Compound; Space group; System; Theory; Remark; Result; observed
Mn3Co2NiAs3; Amm2, orthorhombic; -; r2SCAN; -; "density 7.83 g/cm³; cohesive energy 3.92 eV/atom; states at Fermi level 0.422 per eV per atom"; -
TlCuMnS2; Cc; -; r2SCAN; -; "density 6.30 g/cm³; cohesive energy 3.65 eV/atom"; -
ZrRuNb2N4; P-6m2; -; PET-OMAD-S (machine-learned potential); -; lowest optical phonon at the zone centre (negative if imaginary) -182.4 cm⁻¹; -
LaBN2; Cmc21; -; r2SCAN; -; "density 5.49 g/cm³; energy above competing phases 56 meV/atom; cohesive energy 6.43 eV/atom"; -
Ni5Al; P2/m, monoclinic; -; r2SCAN; the magnetic order is undecided; "largest atomic moment 0.83 μB; magnetisation 0.00 T; size of the spin polarisation at Fermi level 0.0 %; lead of parallel spins over the best other order -1 meV per magnetic atom"; -
SnF3; I4/mmm, tetragonal; -; r2SCAN with independent particles and HSE06's gap, where absorption reaches 1 per μm; by direct transitions alone, 2.17 eV above the indirect gap; photon energy at which absorption reaches 1 per μm 4.20 eV; -
Zr2TiC3; P-3m1; -; SevenNet-0 (machine-learned potential); -; energy of formation -0.82 eV/atom; -
Ba2CuHgO4; P4/mmm, tetragonal; -; r2SCAN; -; "density 6.88 g/cm³; energy above competing phases -6 meV/atom; cohesive energy 4.30 eV/atom"; -
PtInGa; P4/nmm, tetragonal; -; r2SCAN, from the optical spectrum; -; plasma energy of the free electrons 7.58 eV; -
SrAlSn; P63/mmc; -; r2SCAN; -; "density 4.48 g/cm³; energy above competing phases 1 meV/atom; cohesive energy 3.41 eV/atom; states at Fermi level 0.16 per eV per atom"; -
CaTl2Pb; I4/mmm, tetragonal; wavelength: 633, thickness: 10; PBEsol; -; "chroma C* 3; share of sunlight that a flat surface absorbs 24 %; transmittance of daylight through a film 10 nm thick 21 %; width of the hyperbolic range of photon energy 0.00 eV; contrast of the reflectance between polarisations at 633 nm 1 points"; -
SrCdAsH; P3m1, trigonal; -; HSE06; -; theoretical least direct gap 1.89 eV; -
Ba2NF; R-3m; -; r2SCAN; -; volume 23.0 Å³/atom; -
CaBeH4; Cmcm, orthorhombic; -; HSE06; -; theoretical band gap 4.67 eV; -
CdCo2GeO5; P4/nmm, tetragonal; -; PBE+U; -; largest spin moment on one atom 2.730 μB; -
Ca2PF; Pmmn, orthorhombic; -; r2SCAN; -; mean electron mass 0.39 m_e; -
Na4SnSb3; Fmm2, orthorhombic; -; r2SCAN+rVV10; -; "density 4.59 g/cm³; cohesive energy 2.43 eV/atom; states at Fermi level 0.224 per eV per atom"; -
L10 PtZn; -; -; PBE; -; "density of states within about 0.2 eV of the Fermi level 0.214 states/eV per atom; mean Fermi velocity 11.64 10⁵ m/s; Drude plasma energy (mean over directions) 7.531 eV; Drude plasma energy (in the basal plane) 6.764 eV; Drude plasma energy (along c) 8.868 eV; resistivity times mean free path, ρλ (mean over directions) 10.41 10⁻¹⁶ Ω m²"; -
CsRbAu2Cl6; I-4m2; -; r2SCAN+D3; -; "density 4.74 g/cm³; energy above competing phases 2 meV/atom"; -
Cd2Sb3I; C2/c, monoclinic; -; HSE06; -; theoretical least direct gap 1.66 eV; -
YSBr; Pmmn, orthorhombic; -; optB86b-vdW; -; volume 28.9 Å³/atom; -
Tl2Te3; Pnma, orthorhombic; -; r2SCAN; -; theoretical band gap 0.44 eV; Tl2Te3 (C2/c): band gap 0.7 eV
Sc2GaAlO6; R3, rhombohedral; -; PBE; -; volume 10.5 Å³/atom; -
BaNi2B2C2; I4/mmm; -; PBE; -; "density 5.62 g/cm³; energy above competing phases 148 meV/atom; cohesive energy 5.76 eV/atom; states at Fermi level 0.30 per eV per atom"; -